Calculated properties

Nd3Si2S8Br in C2/c, (110) face, top layer a half layer of Br, then Nd / r2SCAN meta-GGA / E_surf: 0.46 J m⁻²